TbHBr2 in P6_3/mmc by PBEsol, with HSE06's band energies => product of the electron mobility and the 3/2 power of the relative DOS effective mass 67 cm2/V·s, mobility of electrons parallel to the crystallographic c axis 13 cm2/V·s